Calculated properties

* AgMg5S6 (C2/m): r²SCAN Im ε_inter at ħω = 3 eV 0.19, Im ε_inter at ħω = 5 eV 1.8
* Zn₂Pb₃S₂Se₃ (#160): HSE formation energy -0.5 eV atom⁻¹
* C₁₆H₁₆CdO₁₀S (#5): r2SCAN+rVV10 distance between the nearest hydrogen and oxygen atoms 0.98 Å, distance between the nearest hydrogen and carbon atoms 1.08 Å, distance between the nearest carbon and oxygen atoms 1.26 Å, smallest carbon–carbon separation d_min 1.38 Å, distance between the nearest oxygen and sulfur atoms 1.44 Å, distance between the nearest cadmium and oxygen atoms 2.20 Å
* non-crystalline Ge–As–Te–Se (31 at.% Ge, 12 at.% As, 47 at.% Te and 10 at.% Se): r2SCAN+rVV10 (remark: a learned potential made the glass) specific mass 5.17 g cm⁻³